Simulation summary

| Crystal | Symmetry | Case | Theory | Color coordinate difference a* − b* |
|---|---|---|---|---|
| Cs4Cu10Au5 | P4/n | wavelength: 633, thickness: 10 | r2SCAN meta-GGA | -1.0 |